Computed values

According to r2SCAN with HSE06 band edges, Li_Mg in Ca1 Ge1 Mg3 N4 (space group Cm) (2a site (0.79, 0, 0.15), in equilibrium with the host's decomposition products) (remark: further charges may be stable) has a midgap formation energy of 1.28 eV.
At the r2SCAN with HSE06 band edges level, S on P's site in 2-MnP4 (space group P-1) (site 2i at 0.24 0.83 0.12, in the growth that favours it most) shows a midgap formation energy of 1.02 eV.
According to r2SCAN+rVV10 with HSE06 band edges, O on Se's site in Na3SiSe4 (space group P21/c) (site 4e at 0.34 0.23 0.44, in the growth that favours it most) (remark: further charges may be stable) has a midgap formation energy of 1.39 eV.
According to r2SCAN with HSE06 band edges, Zr on Sc's site in Sr2Sc2(B2O5)(BO3)2 (space group P-1) (in the growth that favours it most) (remark: further charges may be stable) has a midgap formation energy of -0.16 eV.